Calculated properties

At the r²SCAN level, ZrCo<sub>4</sub>Sn<sub>6</sub> (I-42m, No. 121) shows a states at the Fermi level of 0.49 per eV per atom. According to r²SCAN, ScMn<sub>5</sub>Ga<sub>7</sub> (Imm2, No. 44) (remark: the magnetic order is undecided) has a magnetic moment of 0.00 μB per atom. According to r²SCAN, NbO2 (Pa-3) has a density of states within about 0.4 eV of the Fermi level of 0.800 states/eV per atom. According to r²SCAN, LaAlO<sub>3</sub> (P-1, No. 2) has an elastic constant (C24) of 16.0 GPa, an elastic constant (C25) of 8.3 GPa, an elastic constant (C26) of -7.8 GPa, an elastic constant (C34) of 4.6 GPa, an elastic constant (C35) of 19.2 GPa and an elastic constant (C36) of 6.2 GPa.